BaZn2GeGa (#107)
functional: vdW-DF3-opt2
conventional cell volume: 214.5 Å³
number of formula units Z: 2

Zr7As8 (#225)
functional: r2SCAN+rVV10
unit-cell volume: 1269 Å³
number of formula units Z: 4

Cd2ReC2 (#44)
functional: PET-OMat-S (machine-learned potential)
unit-cell volume (Z = 2): 190.5 Å³
volume per atom: 19.05 Å³

Cu4SiP (R-3m)
functional: DFT (r2SCAN)
unit cell volume (hexagonal axes): 244.6 Å³
number of formula units Z: 3